{"compound": "monoclinic NbCoSe₂", "space_group": "P2₁/c, No. 14", "method": "r2SCAN+rVV10", "volume [Å³ per atom]": 19.6}
{"compound": "rhombohedral LuPb₂SbO₆", "space_group": "R3, No. 146", "method": "r2SCAN", "volume [Å³ per atom]": 14.2}